Computed values

[r2SCAN+rVV10] rhombohedral GaS (space group #160): bulk modulus = 36 GPa [measured: GaS (P63/mmc): bulk modulus 37 GPa]